r²SCAN shifted to the HSE06 gap predicts that K3IrF6 (P21/c) has a direct absorption onset at α = 1 μm⁻¹ of 4.89 eV, a calculated absorption onset relative to the band gap of 0.10 eV, a direct absorption onset at α = 10 μm⁻¹ of 9.06 eV, a direct optical absorption coefficient α at λ = 589 nm of 0.00 per μm and an ideal solar cell efficiency η (thickness L = 0.5 μm, direct absorption) of 0.0 %.

r²SCAN+rVV10 shifted to the HSE06 gap gives triclinic C$_{12}$H$_{17}$NO$_3$S (P$\bar{1}$, triclinic) a direct absorption onset at α = 1 μm⁻¹ of 4.96 eV, a calculated absorption onset relative to the band gap of 0.03 eV, a direct absorption onset at α = 10 μm⁻¹ of 5.68 eV, a direct optical absorption coefficient α at λ = 589 nm of 0.00 per μm and an ideal solar cell efficiency η (thickness L = 0.5 μm, direct absorption) of 0.0 %.

r²SCAN shifted to the HSE06 gap predicts that KSbF4 (Pmmn) has a direct absorption onset at α = 1 μm⁻¹ of 5.91 eV, a calculated absorption onset relative to the band gap of 0.22 eV, a direct absorption onset at α = 10 μm⁻¹ of 5.94 eV, a direct optical absorption coefficient α at λ = 589 nm of 0.00 per μm and an ideal solar cell efficiency η (thickness L = 0.5 μm, direct absorption) of 0.0 %.

r²SCAN shifted to the HSE06 gap gives monoclinic cesium rubidium zinc oxide Cs$_4$Rb$_2$Zn$_2$O$_5$ (C2/m, monoclinic) a direct absorption onset at α = 1 μm⁻¹ of 3.20 eV, a calculated absorption onset relative to the band gap of 0.16 eV, a direct absorption onset at α = 10 μm⁻¹ of 4.69 eV, a direct optical absorption coefficient α at λ = 589 nm of 0.00 per μm and an ideal solar cell efficiency η (thickness L = 0.5 μm, direct absorption) of 2.6 %.